{"compound": "Al₁₂GaZn₆", "space_group": "R3̄, no. 148", "method": "DFT (r2SCAN)", "unit cell volume (hexagonal axes, Z = 3) [Å³]": 890.9}
{"compound": "Au₂Ta", "space_group": "P6/mmm, no. 191", "method": "PET-OMAD-S (machine-learned potential)", "volume of the unit cell (Z = 1) [Å³]": 50.21, "volume per atom [Å³]": 16.74}
{"compound": "Fe₃GaPb₂", "space_group": "P6/mmm, no. 191", "method": "DFT (r2SCAN)", "conventional cell volume [Å³]": 111.5, "number of atoms in the cell": 6, "volume per atom [Å³]": 18.58}
{"compound": "BaLi₂", "space_group": "P6/mmm, no. 191", "method": "DFT (r2SCAN)", "volume of the unit cell (Z = 1) [Å³]": 117.8}
{"compound": "CSiV₂", "space_group": "P6₃/mmc, no. 194", "method": "DFT (r2SCAN)", "cell volume (8 atoms) [Å³]": 89.36, "volume per atom [Å³]": 11.17}
{"compound": "Al₃As₂GaSb₂", "space_group": "Cm, no. 8", "method": "DFT (r2SCAN)", "volume of the conventional unit cell [Å³]": 415.4, "number of formula units Z": 2}
{"compound": "LaMnNi₄Sn", "space_group": "P6₃/mmc, no. 194", "method": "DFT (PBE)", "unit cell volume [Å³]": 434.0, "number of atoms in the cell": 28}
{"compound": "CoNi2Ag3Al6", "space_group": "Pm", "method": "hybrid DFT (HSE06)", "volume of the unit cell (12 atoms) [Å³]": 168.1, "volume per atom [Å³]": 14.01}
{"compound": "B₂HfV", "space_group": "P4/mmm, no. 123", "method": "DFT (PBE)", "volume of the conventional unit cell [Å³]": 48.39, "number of atoms in the cell": 4, "volume per atom [Å³]": 12.10}
{"compound": "FeS₆Ta₃", "space_group": "P6₃22, no. 182", "method": "DFT (PBEsol)", "unit cell volume (Z = 2) [Å³]": 317.4, "volume per atom [Å³]": 15.87}
{"compound": "GeTe", "space_group": "Pnma, no. 62", "method": "PET-OMat-S (machine-learned potential)", "unit cell volume [Å³]": 234.8, "number of atoms in the cell": 8, "volume per atom [Å³]": 29.35}
{"compound": "Co₆Ti₅V", "space_group": "Immm, no. 71", "method": "DFT (r2SCAN)", "cell volume (Z = 2) [Å³]": 314.9, "volume per atom [Å³]": 13.12}
{"compound": "AgGa", "space_group": "Pm-3m", "method": "vdW-DF-cx", "volume of the unit cell [Å³]": 34.97, "number of atoms in the cell": 2, "volume per atom [Å³]": 17.48}
{"compound": "N₃Sc₂Y", "space_group": "P3̄m1, no. 164", "method": "PET-OMat-S (machine-learned potential)", "unit cell volume (Z = 2) [Å³]": 150.9, "volume per atom [Å³]": 12.57}
{"compound": "Al₂HfTi₂Zn₂", "space_group": "P2/m, no. 10", "method": "DFT (PBEsol)", "cell volume V [Å³]": 111.7, "number of atoms in the cell": 7, "volume per atom [Å³]": 15.96}
{"compound": "B₂NP", "space_group": "R3m, no. 160", "method": "revPBE", "volume of the conventional unit cell (hexagonal axes, Z = 3) [Å³]": 106.8}
{"compound": "LaTe₄U", "space_group": "P4mm, no. 99", "method": "DFT (r2SCAN)", "volume of the conventional unit cell (6 atoms) [Å³]": 189.2, "volume per atom [Å³]": 31.53}
{"compound": "MoAsP", "space_group": "Pmn21", "method": "PET-OMAD-S (machine-learned potential)", "unit cell volume (Z = 2) [Å³]": 102.4, "volume per atom [Å³]": 17.07}
{"compound": "GeTaTi", "space_group": "Fmmm, no. 69", "method": "r2SCAN+SOC", "unit cell volume (Z = 8) [Å³]": 394.6}
{"compound": "KLaHf2O6", "space_group": "Fm-3m", "method": "DFT (PBEsol)", "cell volume (Z = 4) [Å³]": 545.4}
{"compound": "Br₃CuRb₄Sb", "space_group": "P6̄m2, no. 187", "method": "RPBE", "volume of the conventional unit cell [Å³]": 451.0, "number of formula units Z": 1}
{"compound": "Co₆NbTi", "space_group": "P4/mmm, no. 123", "method": "RPBE", "conventional cell volume [Å³]": 96.09, "number of formula units Z": 1}
{"compound": "Hf₃Si₂", "space_group": "P4/mbm, no. 127", "method": "DFT (PBEsol)", "unit cell volume [Å³]": 175.6, "number of atoms in the cell": 10}
{"compound": "AuLaYZn", "space_group": "F4̄3m, no. 216", "method": "AM05", "unit cell volume [Å³]": 378.3, "number of atoms in the cell": 16}